Within HSE06, CuZn<sub>3</sub>Ni<sub>36</sub>O<sub>40</sub> in P-1 is found to have an atomic volume of 9.2 Å3/atom.
Within r2SCAN, Pd<sub>8</sub>In<sub>2</sub>As in Immm is found to have an atomic volume of 16.2 Å3/atom.
Within r2SCAN, Fe2Rh3Zn in P4/mmm is found to have an interband part of Im ε(ω) at a photon energy of 0.5 eV of 8.6, an interband part of Im ε(ω) at a photon energy of 0.75 eV of 11, an interband part of Im ε(ω) at a photon energy of 1 eV of 20, an interband part of Im ε(ω) at a photon energy of 1.25 eV of 26, an interband part of Im ε(ω) at a photon energy of 1.5 eV of 28 and an interband part of Im ε(ω) at a photon energy of 2 eV of 33.
AgGaSeS in I212121 was studied in r2SCAN, where its linear thermal expansion coefficient α<sub>a</sub> at 300 K equals 8.0 ppm/K, its thermal expansion coefficient along the b axis at 300 K equals 18.7 ppm/K and its linear thermal expansion coefficient along the c axis at 300 K equals -7.8 ppm/K.
A chlorine atom occupying a tellurium lattice site in cubic ZnTe was studied in HSE06 (remark: the host may rearrange around Cl_Te(-1)), where its defect magnetic moment μ in the q = -1 state equals 0 μB.
MgSc<sub>2</sub>CSb in P4/mmm was studied in PBEsol, where its compression modulus equals 98 GPa.
BaLa<sub>3</sub>In<sub>2</sub> in Pm was studied in r2SCAN, where its shortest La–In bond length equals 3.21 Å, its d<sub>NN</sub>(La–La) equals 3.42 Å and its shortest Ba–In bond length equals 3.58 Å.
MnTiVS<sub>4</sub> in Cm was studied in r2SCAN, where its elastic tensor component C<sub>11</sub> equals 119 GPa, its elastic tensor component C<sub>12</sub> equals 43.1 GPa, its elastic tensor component C<sub>13</sub> equals 46.2 GPa, its elastic tensor component C<sub>22</sub> equals 143 GPa, its elastic tensor component C<sub>23</sub> equals 41.6 GPa and its elastic tensor component C<sub>33</sub> equals 141 GPa.
Within HSEsol, CsPb2Po(CO3)F in R3m is found to have a calculated minimum direct band gap of 2.40 eV and a mass density of 6.41 g/cm³.
A neutral Ta-on-V antisite in Ta2VRu5 in Pbam (32-atom cell) was studied in HSE06, where its N(E) within ~0.4 eV of E<sub>F</sub> equals 0.313 states/eV per atom.
LaAgTeSe in P2<sub>1</sub>/c was studied in r2SCAN+rVV10, where its average volume of silver atoms by Bader partitioning equals 20.6 Å3, its average volume of lanthanum atoms by Bader partitioning equals 22.3 Å3, its average volume of tellurium atoms by Bader partitioning equals 34.0 Å3 and its average volume of selenium atoms by Bader partitioning equals 29.4 Å3.
Within r2SCAN+rVV10, a-Si<sub>19.3</sub>Ca<sub>8.3</sub>B<sub>5.3</sub>Al<sub>4.9</sub>O<sub>62.2</sub> (remark: a learned potential made the glass; this method failed its lab check; its conductivities tend to be low) is found to have an Allen-Feldman thermal conductivity at 600 K of 0.960 W/mK.
Co<sub>2</sub>Ni<sub>3</sub>Ir in Cmmm was studied in r2SCAN, where its elastic tensor component C<sub>11</sub> equals 299 GPa, its elastic tensor component C<sub>12</sub> equals 244 GPa, its elastic tensor component C<sub>13</sub> equals 154 GPa, its elastic tensor component C<sub>22</sub> equals 295 GPa, its elastic tensor component C<sub>23</sub> equals 181 GPa and its elastic tensor component C<sub>33</sub> equals 349 GPa.
Within r2SCAN+D3(BJ)-ATM, IrGa4Al in I4/mcm is found to have a N(E) within ~0.4 eV of E<sub>F</sub> of 0.350 states/eV per atom.
Within r2SCAN+rVV10, C28H28Cl2Sn2 in P-1 is found to have a shortest C–H bond length of 1.08 Å, a d<sub>NN</sub>(C–C) of 1.39 Å, a shortest Sn–C bond length of 2.14 Å and a shortest Sn–Cl bond length of 2.42 Å.
Within r2SCAN+rVV10, AuTe2Cl in Cmcm, #63 is found to have an electronic DOS at the Fermi energy of 0.057 per eV per atom.
La<sub>2</sub>RhAl<sub>3</sub> in P6<sub>3</sub>/mmc was studied in r2SCAN, where its electronic DOS at the Fermi energy equals 0.68 per eV per atom.
Li<sub>2</sub>AuTl in F-43m was studied in r2SCAN, where its compression modulus equals 54 GPa.
A selenium vacancy in CaLu<sub>2</sub>HfSe<sub>6</sub> in C2/m was studied in the study of a defect (r2SCAN, against HSE06's band edges), where its E<sub>form</sub> (mid-gap Fermi level, growth conditions favoring the defect) equals 1.24 eV.
NaLiCuBr<sub>3</sub> in P2<sub>1</sub>/m was studied in r2SCAN, where its atomic volume equals 23.8 Å3/atom.
Sn<sub>8</sub>S<sub>3</sub>SeTe<sub>4</sub> in R-3m was studied in PET-OMat-S (machine-learned potential) (remark: without LO-TO splitting), where its highest phonon wavenumber at q = 0 (without LO–TO splitting) equals 145 cm⁻¹.
SrMg<sub>4</sub>Cu in Pmma was studied in r2SCAN, where its CIELAB lightness equals 90, its a* (CIELAB colour) equals -2, its b* equals 0.00 and its chroma C* equals 2.
Within r2SCAN+U, Ba2CrZrO6 in I4/mmm is found to have an energy above the convex hull of 46 meV/atom and a mass density of 6.40 g/cm³.
Within r2SCAN, BaSrPt2Pb6 in Amm2 (on the lattice of BaSrPt2Sn6) is found to have a N(E) within ~0.2 eV of E<sub>F</sub> of 0.362 states/eV per atom.